First-principles data

CuAu-ordered GaAlAs2 (space group P-4m2) was studied in r2SCAN+rVV10, where its total magnetic moment per formula unit equals 0.00 μB.
MoOCl (space group P2₁/m, #11) was studied in r2SCAN+rVV10, where its net moment equals 0.00 μB/formula unit.